{"compound": "RhCuAl", "space_group": "P-3m1", "method": "r2SCAN+SOC", "cell volume [Å³]": 77.33, "number of formula units Z": 2}
{"compound": "Ba₂Cu₂STeSe", "space_group": "Cm, no. 8", "method": "vdW-DF-cx", "cell volume (Z = 2) [Å³]": 352.4, "volume per atom [Å³]": 25.17}
{"compound": "WNbAl₆", "space_group": "P4/mmm, no. 123", "method": "PBE", "cell volume (Z = 1) [Å³]": 124.9}
{"compound": "WO2", "space_group": "P63/mmc", "method": "LDA", "cell volume (6 atoms) [Å³]": 66.67}